DFT results

crystal & space group & functional & result \\
\hline
Ca₂MgNi₉ & R3̄m & r²SCAN & spontaneous magnetization 0.25 T; degree of spin polarisation at the Fermi energy -51 % \\
FeMn₃V₄ & Pmmm & r²SCAN & spontaneous magnetization 0.16 T; degree of spin polarisation at the Fermi energy 5 % \\
Sr2CoPtO6 & P-1 & r2SCAN+U & spontaneous magnetization 0.48 T; degree of spin polarisation at the Fermi energy -99 % \\
Au₆Co₃La₁₄ & P3m1 & r²SCAN & spontaneous magnetization 0.004 T; degree of spin polarisation at the Fermi energy -5 % \\
Cl₆GaK₂Np & R3 & r2SCAN+U & spontaneous magnetization 0.14 T \\
Bi₃MnO₆ & Cmc2₁ & r2SCAN+U & spontaneous magnetization 0.31 T \\
As₂Ni₅O₁₂ & C2 & r2SCAN+U & spontaneous magnetization 0.12 T \\
MnPd5Ag2 & I4/mmm & r²SCAN & spontaneous magnetization 0.48 T; degree of spin polarisation at the Fermi energy -37 % \\
Al₃RuZr₂ & P6₃/mmc & r²SCAN & spontaneous magnetization 0.058 T; degree of spin polarisation at the Fermi energy 46 % \\
Co₅Fe₃ & P4/mmm & r²SCAN & spontaneous magnetization 2.33 T; degree of spin polarisation at the Fermi energy -65 % \\
MnPtTi₂ & Fm3̄m & r²SCAN & spontaneous magnetization 0.21 T; degree of spin polarisation at the Fermi energy -30 % \\
Br₆InPuSr & P3̄1c & r2SCAN+U & spontaneous magnetization 0.16 T \\
CoLa₂O₅Rb & P4/mbm & r2SCAN+U & spontaneous magnetization 0.17 T \\
Np₃Rb₃S₈U & R3̄m & r2SCAN+rVV10 & spontaneous magnetization 0.36 T \\
Co₉Nb₂Y & R3̄m & r²SCAN & spontaneous magnetization 1.05 T; degree of spin polarisation at the Fermi energy -49 % \\
Ba₂Be₂P₄U & C2/m & r²SCAN & spontaneous magnetization 0.11 T; degree of spin polarisation at the Fermi energy 79 % \\